DFT results

Ag2ZnGeTe4 (I-42m, #121) / hybrid DFT (HSE06) / unit cell volume 493.7 Å³ / number of formula units Z 2